Computed values

Ru3Cu4 (R3m) by PBEsol+DMFT -> long-time d-shell moment in the paramagnet (maximum over sites) 0.330 μB, maximum short-time (τ = 0) d-shell moment 1.581 μB, mass enhancement m*/m 1.233
a-Se0.55Sb0.45 by r2SCAN+rVV10 (remark: a learned potential made the glass) -> volumetric mass density 5.269 g/cm3, Young's modulus 18.955 GPa, average coordination number 2.570, mean bond distance 2.669 Å, formation energy -0.155 eV atom⁻¹
Y6NiGe2 (P-62m), ε_biax = +2% in the (10-10) plane by DFT (PBEsol) -> DOS within ~0.2 eV of EF 1.386 states/eV per atom, strain energy 4.981 meV per atom, average in-plane stress (tensile positive) 1.653 GPa
Ce2Zr2O7 (Fd-3m) by r2SCAN+U -> atomic volume 14.1 Å³/atom
Co5NiPt2 (P4/mmm), double counting: fixed, bands: r2scan, kelvin: 600 by r2SCAN+DMFT at 600 K with a fixed double counting -> magnetic-ion share of the DMFT DOS at the gap edge where that share is smaller (0 if gapless or if a wide band sets the gap) 0.00 %
Cu2MgSiSe2S2 (C2), conduction electrons by r2SCAN + spin-orbit coupling -> Seebeck coefficient at 900 K and a carrier concentration of 1e+18 cm⁻³ -468 μV/K, Seebeck coefficient at 900 K and a carrier concentration of 1e+19 cm⁻³ -278 μV/K, Seebeck coefficient at 900 K and a carrier concentration of 1e+20 cm⁻³ -145 μV/K
Ba(C2H2O4)(C2O4)·2H2O (C2/c) by r2SCAN+rVV10 -> effective mass of electrons along the crystallographic b axis 4.3 m₀
U3Ni3Sb4 (I-43d) by r2SCAN meta-GGA -> energy above hull (E_hull) 0.0 meV per atom, cohesive energy (E_coh) 4.70 eV atom⁻¹, ρ_calc 10.9 g/cm3, DFT+SOC formation energy -0.655 eV atom⁻¹
Mg3ZnO4 (R-3m), (01-18) surface, ending in Mg3ZnO4 over Mg3ZnO4 by r2SCAN meta-GGA -> occupied surface-state level above the bulk VBM 0.11 eV, depth of empty surface states below the conduction band minimum 0.55 eV, mean of the two principal surface stresses (tension positive) 3.7 N/m
Ga2Al5GeSb8 (C2), far pair by r2SCAN meta-GGA -> unit-cell parameter a 8.783 Å, b lattice parameter 24.68 Å, lattice constant c 8.734 Å, shortest Ge–Ge distance 7.508 Å
a-Al0.95Hf0.05Ox by r2SCAN meta-GGA (remark: a learned potential made the glass) -> low-frequency dielectric constant 8.562
nickel stannate (NiSnO3) (R-3) by r2SCAN+U+rVV10 -> maximum atomic magnetic moment μ_max 1.71 μB, net magnetization 0.00 T, energy by which FM order is favored over the best competing order -2.2 meV per magnetic atom
La3AsNS (P21/m) by r2SCAN+rVV10 -> n(As 4p) per atom summed over filled states 3.8, occupied As 4p band centre relative to EF -2.32 eV, n(N 2p) per atom summed over filled states 3.8, occupied N 2p band centre relative to EF -2.71 eV, n(S 3p) per atom summed over filled states 4.6, occupied S 3p band centre relative to EF -4.43 eV
ZnSnSbP (I212121) by r2SCAN+rVV10 -> r.m.s. amplitude of vibration of antimony parallel to the a axis at 298 K 0.102 Å, RMS atomic displacement (Sb, b axis, 298 K) 0.104 Å, square root of the c-axis mean-square displacement (MSD) of Sb at 298 K 0.097 Å, r.m.s. amplitude of vibration of phosphorus parallel to the a axis at 298 K 0.097 Å, RMS atomic displacement (P, b axis, 298 K) 0.098 Å, square root of the c-axis mean-square displacement (MSD) of P at 298 K 0.100 Å
olivine LiNiAsO4 by r2SCAN+U -> one-dimensional rms displacement of Li atoms at 0 K 0.094 Å, one-dimensional rms displacement of Ni atoms at 0 K 0.040 Å, one-dimensional rms displacement of As atoms at 0 K 0.034 Å, one-dimensional rms displacement of O atoms at 0 K 0.056 Å
Lu6IrO12 (R-3), at a temperature of 300 K by r2SCAN meta-GGA -> frequency ω at which the normalized cumulative κL of 100 nm grains reaches 50% 60 cm^-1, frequency ω at which the normalized cumulative κL of 100 nm grains reaches 90% 238 cm^-1
C4H9NO2S (P-1) by evGW@r2SCAN -> theoretical minimum direct band gap 8.821 eV
L12 TiCo3, double counting: fixed, bands: r2scan, kelvin: 600 by r2SCAN+DMFT at 600 K with a fixed double counting -> magnetic-ion share of the DMFT DOS at the gap edge where that share is smaller (0 if gapless or if a wide band sets the gap) 0.00 %
NiSiSe3 (C2/m), at a temperature of 300 K by r2SCAN+rVV10 -> size of cubic forces relative to harmonic forces in per cent for classical thermal motion 17, percentage contribution of four-phonon processes to the scattering of heat-carrying phonons 12, coherence contribution to lattice thermal conductivity in percent 1
hexaindium heptasulfide (In6S7) (P21/m) by r2SCAN + spin-orbit coupling (remark: The undoped crystal's own electrons and holes change the coefficient by 10 μV/K or more up to 10¹⁸ per cm³ at 600 K and up to 10¹⁹ at 900 K, and the second set's often at heavier doping and lower temperature too. Those values, of which some even have their sign reversed, hang on the gap, and on giving electrons and holes the same relaxation time. r2SCAN usually makes a gap too narrow. HSE06 gives these bands a gap of 0.81 eV) -> undoped Seebeck coefficient along the best-conducting direction at 300 K -273 μV/K, undoped Seebeck coefficient along the best-conducting direction at 600 K -161 μV/K, undoped Seebeck coefficient along the best-conducting direction at 900 K -132 μV/K, intrinsic Seebeck coefficient along the second most conductive axis at 300 K 230 μV/K, intrinsic Seebeck coefficient along the second most conductive axis at 600 K 151 μV/K, intrinsic Seebeck coefficient along the second most conductive axis at 900 K 92 μV/K
La2Ni4Sb3As (P-4m2) by r2SCAN meta-GGA -> modulus of the arsenic nuclear quadrupole coupling e²Qq/h 88.1 MHz, highest NQR transition frequency for As 44.1 MHz
Tl2MnI2Br4 (C2/m) by r2SCAN+U+rVV10 -> on-site magnetic moment m_Mn 3.86 μB, on-site magnetic moment m_I -0.26 μB, on-site magnetic moment m_Br -0.08 μB
NiRh2F12 (P-1) by r2SCAN+U+rVV10 -> antiferromagnetic transition temperature 53 K, mean-field transition temperature TMF 90 K, Weiss temperature -7.0 K, energy span of the magnon dispersion 32 meV, maximum magnon velocity 4.9 km/s, lowest spin-wave speed c_min 3.2 km/s
Y3RhIr2In2Ge (Amm2) by r2SCAN meta-GGA -> wavelength of the reflectance dip 600 nm, minimum reflectance of the dip 45 %
CuSi3P4 (Fmm2) by r2SCAN meta-GGA -> density of states at the Fermi energy 0.19 per eV per atom
K2TiSnO4 (Pmmn) by HSE06 hybrid DFT -> theoretical bandgap energy 3.65 eV
CaAuGe2 (Cmcm) by r2SCAN meta-GGA -> mean net atomic charge of Ca from Bader analysis 1.45 e, mean net atomic charge of Au from Bader analysis -1.02 e, mean net atomic charge of Ge from Bader analysis -0.22 e
patronite VS4 (C2/c) by r2SCAN+rVV10 and PBEsol+U -> static εr 7.3
ZnCo(PO4)(OH) (P-1) by r2SCAN+U -> mean onsite force constant of the zinc atoms 191 N/m, mean onsite force constant of the cobalt atoms 190 N/m, mean onsite force constant of the hydrogen atoms 270 N/m, mean onsite force constant of the phosphorus atoms 997 N/m, mean onsite force constant of the oxygen atoms 356 N/m
Sc3MgAg (Cmcm) by r2SCAN meta-GGA -> theoretical bandgap energy 0.00 eV
Y4SnSbS2 (P2/m), ε_biax = -0.8% in the (010) plane by MACE-MPA-0 (machine-learned potential) -> strain energy 1.162 meV per atom, average in-plane stress (tensile positive) -0.924 GPa
La2ScCrS6(10-1) surface (P21/c), top layer S, then S and S by r2SCAN meta-GGA -> perpendicular relaxation of the outermost sulfur atoms away from the slab's central plane -0.05 Å